Calculated properties

We ran HSE06 on YCuOSe (P4/nmm) and found that its conventional cell volume is 131.6 Å³, its number of formula units Z is 2 and its volume per atom is 16.45 Å³.
We ran PBEsol on In5N2PAs2 (Imm2) and found that its unit-cell volume (20 atoms) is 433.8 Å³.